Simulation summary

At the r²SCAN+U level, V<sub>2</sub>CrSr<sub>3</sub>O<sub>9</sub> (space group P-3m1) shows a bare intraband plasma frequency ħω_p of 2.09 eV, a lowest plasmon energy of 0.98 eV, a width of the transparency window above the plasmon of 1.17 eV, a fraction of incident sunlight absorbed by an opaque specimen of 76 %, a VLT (10 nm film) of 60 % and an average imaginary part of the interband relative permittivity (800–2500 nm) of 1.5. At the r2SCAN level, Al<sub>3</sub>Au<sub>2</sub>PdHf<sub>3</sub> (space group P-62m) shows a bare intraband plasma frequency ħω_p of 2.94 eV, a smallest principal Drude plasma energy ħω_p of 2.54 eV, a lowest plasmon energy of 15.65 eV, a fraction of incident sunlight absorbed by an opaque specimen of 46 %, a VLT (10 nm film) of 23 % and a width of the energy range where the principal components of Re ε differ in sign of 0.00 eV. At the r2SCAN level, Nb<sub>4</sub>GeB<sub>2</sub>As (space group P-6m2) shows a bare intraband plasma frequency ħω_p of 3.63 eV, a smallest principal Drude plasma energy ħω_p of 2.75 eV, a lowest plasmon energy of 20.49 eV, a fraction of incident sunlight absorbed by an opaque specimen of 48 %, a VLT (10 nm film) of 26 % and a width of the energy range where the principal components of Re ε differ in sign of 0.00 eV. According to r2SCAN, CuCaSrGe<sub>2</sub>Si (space group Fmmm) has a bare intraband plasma frequency ħω_p of 2.06 eV, a smallest principal Drude plasma energy ħω_p of 1.48 eV, a lowest plasmon energy of 13.50 eV, a fraction of incident sunlight absorbed by an opaque specimen of 58 %, a VLT (10 nm film) of 23 % and a width of the energy range where the principal components of Re ε differ in sign of 0.00 eV. According to r2SCAN, SnIn<sub>4</sub>Rh<sub>5</sub> (space group P4/mmm) has a bare intraband plasma frequency ħω_p of 5.03 eV, a smallest principal Drude plasma energy ħω_p of 4.44 eV, a lowest plasmon energy of 11.73 eV, a fraction of incident sunlight absorbed by an opaque specimen of 44 %, a VLT (10 nm film) of 31 % and a width of the energy range where the principal components of Re ε differ in sign of 0.00 eV. According to r2SCAN, GaCrTiC (space group P-6m2) has a bare intraband plasma frequency ħω_p of 3.07 eV, a smallest principal Drude plasma energy ħω_p of 1.65 eV, a lowest plasmon energy of 13.88 eV, a fraction of incident sunlight absorbed by an opaque specimen of 47 %, a VLT (10 nm film) of 22 % and a width of the energy range where the principal components of Re ε differ in sign of 0.12 eV. At the r2SCAN level, Sn<sub>4</sub>CuRh<sub>3</sub>Sr<sub>2</sub> (space group P-4m2) shows a bare intraband plasma frequency ħω_p of 4.26 eV, a smallest principal Drude plasma energy ħω_p of 2.72 eV, a lowest plasmon energy of 11.85 eV, a localised surface plasmon Q factor (−ε<sub>1</sub>/ε<sub>2</sub>) for 633 nm light of 0.56, a fraction of incident sunlight absorbed by an opaque specimen of 36 % and a VLT (10 nm film) of 42 %. According to r2SCAN, Zr2GeC MAX phase (space group P63/mmc) has a bare intraband plasma frequency ħω_p of 4.66 eV, a smallest principal Drude plasma energy ħω_p of 4.12 eV, a lowest plasmon energy of 18.78 eV, a fraction of incident sunlight absorbed by an opaque specimen of 46 %, a VLT (10 nm film) of 23 % and a width of the energy range where the principal components of Re ε differ in sign of 0.00 eV. According to r2SCAN, La3GaGe (space group Pmmn) has a bare intraband plasma frequency ħω_p of 2.11 eV, a smallest principal Drude plasma energy ħω_p of 1.35 eV, a lowest plasmon energy of 12.19 eV, a fraction of incident sunlight absorbed by an opaque specimen of 44 %, a VLT (10 nm film) of 27 % and a width of the energy range where the principal components of Re ε differ in sign of 0.00 eV. According to r2SCAN, InZr<sub>3</sub>Hf<sub>4</sub> (space group Immm) has a bare intraband plasma frequency ħω_p of 3.01 eV, a smallest principal Drude plasma energy ħω_p of 2.65 eV, a lowest plasmon energy of 16.55 eV, a localised surface plasmon Q factor (−ε<sub>1</sub>/ε<sub>2</sub>) for 633 nm light of 0.15, a fraction of incident sunlight absorbed by an opaque specimen of 39 % and a VLT (10 nm film) of 21 %. According to r2SCAN, Ca2CuAu3 (space group Fmmm) has a bare intraband plasma frequency ħω_p of 4.87 eV, a smallest principal Drude plasma energy ħω_p of 4.38 eV, a lowest plasmon energy of 8.33 eV, a localised surface plasmon Q factor (−ε<sub>1</sub>/ε<sub>2</sub>) for 633 nm light of 0.76 and a fraction of incident sunlight absorbed by an opaque specimen of 38 %. According to r2SCAN, Ti<sub>2</sub>SbS (space group R3m) has a bare intraband plasma frequency ħω_p of 4.04 eV, a lowest plasmon energy of 19.54 eV, a fraction of incident sunlight absorbed by an opaque specimen of 45 %, a VLT (10 nm film) of 24 %, a width of the energy range where the principal components of Re ε differ in sign of 0.00 eV and an average imaginary part of the interband relative permittivity (800–2500 nm) of 28. At the r2SCAN level, LaMnSi2 (space group Cmcm) shows a bare intraband plasma frequency ħω_p of 2.39 eV, a smallest principal Drude plasma energy ħω_p of 1.79 eV, a lowest plasmon energy of 14.78 eV, a fraction of incident sunlight absorbed by an opaque specimen of 46 %, a VLT (10 nm film) of 24 % and a width of the energy range where the principal components of Re ε differ in sign of 0.00 eV. At the r2SCAN level, Pu5Si3 (space group I4/mcm) shows a bare intraband plasma frequency ħω_p of 1.56 eV, a smallest principal Drude plasma energy ħω_p of 0.75 eV, a lowest plasmon energy of 14.26 eV, a fraction of incident sunlight absorbed by an opaque specimen of 48 %, a VLT (10 nm film) of 22 % and a width of the energy range where the principal components of Re ε differ in sign of 0.00 eV. According to r2SCAN, Ga<sub>16</sub>Pt<sub>7</sub>Ti<sub>6</sub> (space group Fm-3m) has a bare intraband plasma frequency ħω_p of 2.10 eV, a lowest plasmon energy of 17.11 eV, a fraction of incident sunlight absorbed by an opaque specimen of 44 %, a VLT (10 nm film) of 18 % and an average imaginary part of the interband relative permittivity (800–2500 nm) of 36. At the r2SCAN level, Cu<sub>3</sub>Ni<sub>2</sub>La<sub>2</sub> (space group C2/m) shows a bare intraband plasma frequency ħω_p of 3.42 eV, a smallest principal Drude plasma energy ħω_p of 2.60 eV, a lowest plasmon energy of 11.09 eV, a localised surface plasmon Q factor (−ε<sub>1</sub>/ε<sub>2</sub>) for 633 nm light of 0.25, a fraction of incident sunlight absorbed by an opaque specimen of 39 % and a VLT (10 nm film) of 26 %.